rhombohedral MgAgAu4Al2 in R-3m
functional: r²SCAN
interband contribution to ε_2 at 3 eV: 6.2
interband contribution to ε_2 at 5 eV: 3.8

hexagonal Ti5Ge3 in P63/mcm, double counting: fixed, bands: r2scan, kelvin: 600
functional: r2SCAN+DMFT at 600 K with a fixed double counting, paramagnetic
paramagnetic DMFT band gap: 0.0 eV
mass enhancement m*/m from DFT+DMFT: 1.22
experiment: Ti5Ge3 (P63/mcm): band gap 0 eV (metallic, no gap)

hexagonal ThRuInH2 in P63/mmc, (11-23) face
functional: GGA-PBEsol
surface energy γ: 1.1 J/m2

trigonal HfP2O6F2 in P-3m1
functional: HSE06+D3
theoretical E_g: 6.7 eV